Simulation summary

[HSE06] rhombohedral Ag2Zn3Tl3 (R32, No. 155): unit cell volume (hexagonal axes, 24 atoms) = 502.0 Å³, volume per atom = 20.92 Å³
[r²SCAN] monoclinic La2(SO4)(SeO3)2 (C2/c, No. 15): unit cell volume (Z = 4) = 866.4 Å³
[PET-OMAD-S (machine-learned potential)] tetragonal V2Ga (I4/mmm, No. 139): unit cell volume (Z = 2) = 81.07 Å³
[CHGNet 0.3.0 (machine-learned potential)] trigonal BaCd2Sb2 (P-3m1, No. 164): unit cell volume = 168.5 Å³, number of formula units Z = 1, volume per atom = 33.71 Å³
[r²SCAN+rVV10] monoclinic In3Te2Se2 (C2/m, No. 12): unit cell volume = 388.8 Å³, number of formula units Z = 2
[PET-MAD-S 1.6 (machine-learned potential)] vacancy-ordered double perovskite cesium tellurium bromide (Fm-3m, No. 225): unit cell volume = 1349 Å³, number of atoms in the cell = 36
[r²SCAN] orthorhombic La3Sn3As2 (Cmcm, No. 63): unit cell volume = 929.3 Å³, number of formula units Z = 4
[LDA] monoclinic magnesium antimonide (C2/m, No. 12): unit cell volume = 248.9 Å³, number of atoms in the cell = 10, volume per atom = 24.89 Å³
[HSE06] orthorhombic AgAuSn8 (C222, No. 21): unit cell volume = 509.9 Å³, number of formula units Z = 2
[PBEsol] tetragonal Fr5HCl4 (I4/m, No. 87): volume of the unit cell = 836.4 Å³, number of atoms in the cell = 20
[r²SCAN] triclinic Sc2Mo2BC2 (P1, No. 1): cell volume (Z = 2) = 188.2 Å³, volume per atom = 13.44 Å³
[LDA] cubic Ru3RhN (Pm-3m, No. 221): unit-cell volume (Z = 1) = 60.53 Å³
[PBEsol] orthorhombic AgTaS3 (Cmcm, No. 63): cell volume V (20 atoms) = 358.0 Å³, volume per atom = 17.90 Å³
[r²SCAN] orthorhombic potassium ferrate(V) (Fmm2, No. 42): cell volume = 545.9 Å³, number of atoms in the cell = 32
[PBEsol] rhombohedral LiBi2NbO6 (R3, No. 146): volume of the unit cell (hexagonal axes) = 394.2 Å³, number of formula units Z = 3, volume per atom = 13.14 Å³
[PBEsol] Zr4ZnSiC2 (P-6m2): volume of the conventional unit cell = 129.5 Å³, number of atoms in the cell = 8